| compound | symmetry | case | method | volume [Å³ per atom] |
|---|---|---|---|---|
| Gd4PdGa12 | Im-3m, no. 229 | - | r2SCAN | 18.8 |
| ScGeSe3 | R-3 | - | LDA | 23.5 |
| YInS3 | Pnma, no. 62 | - | PET-OMat-S (machine-learned potential) | 22.5 |
| Sc2InS | P63/mmc, no. 194 | - | PBEsol | 20.3 |
| Sc6AsP2Sb3 | C2/m, no. 12 | -1.5% equibiaxial strain in (010) | HSE06 | 21.6 |
| IrPt2AgO6 | R3, no. 146 | - | r2SCAN | 11.8 |
| Li3Nb2BiO9 | P-3m1, no. 164 | - | vdW-DF3-opt1 | 12.8 |
| Zr2Nb2Rh | I4/mmm, no. 139 | - | r2SCAN | 18.7 |